DFT results

When Na₂ZnSi₂S₆ (Cc, No. 9) is calculated with DFT (r2SCAN), the E_f is -1.05 eV per atom.
We ran DFT (r2SCAN) on SrPbU₂O₈ (R3̄m, No. 166) and found that its occupation n_6s per Pb atom is 1.9, its DOS-weighted average of E − E_VBM over occupied Pb 6s states is -4.91 eV, its occupation n_6p per Pb atom is 0.8, its DOS-weighted average of E − E_VBM over occupied Pb 6p states is -3.52 eV, its occupation n_6d per U atom is 1.6 and its DOS-weighted average of E − E_VBM over occupied U 6d states is -3.57 eV.